Computed values

## HfAu3 in Pmmn
r2SCAN, corrected for spin-orbit coupling results
heat of formation: -0.53 eV per atom

## K₂BeSnSe₄ in I4̄2m, No. 121
r2SCAN+rVV10 results
mean atomic volume: 25.6 Å³ per atom

## HfMnGa₂ in P4/mmm, No. 123
DFT (r2SCAN) results
ρ × λ (worst axis): 22.0 ×10⁻¹⁶ Ω m²

## Sc₃C₄ in P4/mnc, No. 128, (001) facet, 4 Sc termination above C
DFT (r2SCAN) results
work function Φ: 2.64 eV

## Cs₅I₄F in I4, No. 79
r2SCAN+rVV10 results
mean atomic volume: 49.5 Å³ per atom

## BiTeCl in P6₃mc, No. 186
r2SCAN+rVV10 results
G: 13 GPa
elastic modulus: 32 GPa

## Y₂O₂Te in I4/mmm, No. 139, neutral vacancy on the Te sublattice, calculated in a cell of 25 atoms
HLE17 results
calculated widest DOS gap near the Fermi level EF: 2.204 eV
calculated E_LUMO − E_HOMO: 0.000 eV

## Ag3UCl2F6 in C2/m
r2SCAN+U results
mean net atomic charge of Ag from Bader analysis: 0.69 e
mean net atomic charge of U from Bader analysis: 3.14 e
mean net atomic charge of Cl from Bader analysis: -0.55 e
mean net atomic charge of F from Bader analysis: -0.68 e

## K₅RhO₄F₂ in Amm2, No. 38
DFT (r2SCAN) results
E above hull: 65 meV per atom
E_coh per atom: 3.67 eV per atom
D_calc: 2.88 g/cm3

## Ag₂SbTeS₄ in C2/c, No. 15
DFT (r2SCAN) results
Vzz(Sb): 2.46 ×10²¹ V/m²
asymmetry parameter of the electric field gradient at Sb: 0.76
magnitude of CQ(Sb): 32.2 MHz
highest nuclear quadrupole resonance frequency of antimony: 8.88 MHz
Vzz(Te): -86.2 ×10²¹ V/m²
asymmetry parameter of the electric field gradient at Te: 0.02

## Fr₂PCl₇ in Fm3̄m, No. 225
r2SCAN+rVV10 results
mean Fr Bader volume: 42.2 Å³
mean P Bader volume: 8.0 Å³
mean Cl Bader volume: 28.2 Å³

## CoGa2 in P4/mmm, dilute U solute
DFT (r2SCAN) results
enthalpy of solution of U at saturation: 1.89 eV

## K2NiP2O6 in R-3m
r2SCAN+U results
Néel temperature: 19 K
mean-field critical temperature: 22 K
Curie–Weiss temperature: -15 K
energy span of the magnon dispersion: 6.3 meV
maximum magnon propagation speed: 4.0 km s⁻¹
minimum spin-wave velocity: 2.9 km s⁻¹

## Y₃Ru₃Ga₈ in Immm, No. 71
DFT (r2SCAN) results
mean net atomic charge of Y from Bader analysis: 1.66 e
mean net atomic charge of Ru from Bader analysis: -0.92 e
mean net atomic charge of Ga from Bader analysis: -0.28 e

## MgCd3S2Te2 in Cm, (010) surface, 6.5 Å film
DFT (r2SCAN) results
surface energy per unit area: 0.39 J/m²

## ordered Ge₀.₂₅Si₀.₇₅ in P6̄m2, No. 187
PBEsol on HSE06 bands + SOC results
mean mobility of electrons over crystal directions at room temperature: 435.4 cm² V⁻¹ s⁻¹
basal-plane component of the electron mobility tensor at room temperature: 608.2 cm² V⁻¹ s⁻¹
electron mobility along the c axis at room temperature: 89.87 cm² V⁻¹ s⁻¹
electron mobility (strain-plane average, 300 K): 608.2 cm² V⁻¹ s⁻¹
mobility of electrons along the normal to the strained plane at room temperature: 89.87 cm² V⁻¹ s⁻¹
300 K hole mobility along the crystallographic c axis: 1475 cm² V⁻¹ s⁻¹

## ReAlSi in I4mm, No. 107, temperature: 300, grain: 20
r2SCAN+rVV10 results
lattice contribution to the thermal conductivity at room temperature, maximized over direction (Boltzmann equation, r2SCAN functional): 25.60 W/m·K
average LTC at room temperature excluding isotope scattering, from r2SCAN Boltzmann transport calculations: 25.33 W/m·K
4ph scattering rate Γ_4ph normalised by the total rate for heat-carrying modes at room temperature (BTE with r2SCAN force constants): 2.2 %
phonon mean free path at 50% cumulative lattice thermal conductivity at room temperature (BTE, r2SCAN): 69.7 nm
BTE-calculated LTC along the a axis at room temperature using r2SCAN: 25.60 W/m·K
κL along b at room temperature (r2SCAN, phonon BTE): 25.60 W/m·K

## C₃H₆KO₇P in P2₁2₁2₁, No. 19
r2SCAN+rVV10 results
E(VB) − E(VB−1): 0.00 eV

## NaAgV₂O₄F₄ in P2/c, No. 13
DFT (r2SCAN) results
electron mass parallel to the c-axis: 9.4 m₀
effective electron mass in the b direction: 19 m₀

## Zn₂GeS₄ in I4̄, No. 82, bands: hse06, direction: fastest, kelvin: 300, field: 100, length: 50, height: 0.01
ensemble Monte Carlo (on r2SCAN's valleys corrected by HSE06, with an input set by hand) results
remark: with an input chosen by hand
electron peak velocity v_peak: 0.96 10⁷ cm/s
electric field to reach 90% of the maximum electron drift velocity: 120 kV/cm
percentage fall in electron velocity from its maximum on doubling the field: 12 %
drift velocity of electrons in an electric field of 100 kV/cm: 0.81 10⁷ cm/s
average carrier energy for electrons under a 100 kV/cm applied field: 0.077 eV
electron ⟨v⟩ over the first 50 nm travelled at F = 100 kV/cm: 0.783 10⁷ cm/s

## MgCd4S5 in I-4, Li on Cd's site
r2SCAN+rVV10 with HSE06 band edges results
transition level ε(0/1+) measured from the VBM: 0.40 eV
transition level ε(0/1+) measured down from the CBM: 2.18 eV
transition level ε(1-/0) measured from the VBM: 0.49 eV
transition level ε(1-/0) measured down from the CBM: 2.10 eV

## Cu3Au-type Pt₃Sn, Zn substituting for Sn, x_Zn = 11.1%
DFT (r2SCAN) results
average DOS within approximately ±0.4 eV of the Fermi level: 0.386 states/eV per atom

## Au₄Ga₃Bi₃ in P3m1, No. 156
AM05 results
heat of formation: -0.04 eV per atom

## LaCu₆In₆ in Immm, No. 71
DFT (r2SCAN) results
ratio of absorption cross-section to particle volume for a small sphere suspended in water at wavelengths of 400 to 700 nm: 14 μm²/μm³
ratio of absorption cross-section to particle volume for a small sphere suspended in water at wavelengths of 700 to 1350 nm: 4.1 μm²/μm³

## NiAl in P2₁3, No. 198
WC results
average DOS within approximately ±0.2 eV of the Fermi level: 0.351 states/eV per atom

## Pb₁₅TaTe₂₄ in P1, No. 1
r2SCAN+rVV10 results
heat of formation: -0.28 eV per atom

## SrTaGe₃ in P6₃/mmc, No. 194
DFT (r2SCAN) results
remark: metallic, and in good metals electrons carry most of the heat
Pugh's ratio B/G: 1.48
longitudinal acoustic velocity: 4.83 km s⁻¹
transverse speed of sound: 2.88 km s⁻¹
average sound velocity: 3.19 km s⁻¹
θD: 344 K
minimum lattice thermal conductivity κ_min: 0.77 W/m·K

## ordered AgInTe₀.₅Se₁.₅ in C2, No. 5
r2SCAN + SOC results
remark: The undoped crystal's own electrons and holes change the coefficient by 10 μV/K or more up to 10¹⁸ per cm³ at 600 K and up to 10¹⁹ at 900 K, and the second set's often at heavier doping and lower temperature too. Those values, of which some even have their sign reversed, hang on the gap, and on giving electrons and holes the same relaxation time. r2SCAN usually makes a gap too narrow. HSE06 gives these bands a gap of 0.85 eV
300 K thermoelectric power (TEP) without doping: -486 μV/K
600 K thermoelectric power (TEP) without doping: -262 μV/K
900 K thermoelectric power (TEP) without doping: -182 μV/K

## CdSbS₂Cl in Pnma, No. 62, antisite Cl on the S sublattice, 4c site at fractional coordinates (0.24, 0.25, 0.33), growth optimized for forming this defect
r2SCAN with HSE06 band edges results
defect formation energy at the valence band maximum (q = +1): -1.00 eV
defect formation energy at the valence band maximum (q = 0): 1.25 eV
defect formation energy at the valence band maximum (q = -1): 3.08 eV

## CdZnS2 in Pmm2, neutral Zn vacancy (site 1 of 2), 24-atom cell
DD-r2SCANH results
remark: doubtful: the moment doesn't fit the electron count, so bands are partly filled on this k-mesh
calculated widest DOS gap near the Fermi level EF: 1.694 eV
calculated E_LUMO − E_HOMO: 0.000 eV
total magnetic moment per cell: 1 μ_B
maximum local spin moment: 0.299 μ_B

## high-pressure clinoenstatite (MgSiO3) in C2/c, Co on Mg's site, site 4e at 0 0.1 0.25, in the growth that favours it most
r2SCAN with HSE06 band edges results
defect formation energy at the valence band maximum (q = +1): -1.71 eV
defect formation energy at the valence band maximum (q = 0): 0.34 eV
defect formation energy at the valence band maximum (q = -1): 5.92 eV

## DySe₂ in P4/nmm, No. 129
DFT (r2SCAN) results
CIELAB lightness L*: 63
color coordinate a*: 17
b* (CIELAB color): 23
C*: 29